{"compound": "AlCa2Cu", "space_group": "R3m", "method": "r2SCAN+rVV10", "monolayer strain on release from the crystal [%]": 0.9, "centre-to-centre layer separation in the crystal [Å]": 7.19, "minimum interlayer atom–atom distance [Å]": 4.18}
{"compound": "MgO8Pt3", "space_group": "R-3m", "method": "r2SCAN+rVV10", "monolayer strain on release from the crystal [%]": -0.3, "centre-to-centre layer separation in the crystal [Å]": 4.22, "minimum interlayer atom–atom distance [Å]": 2.88}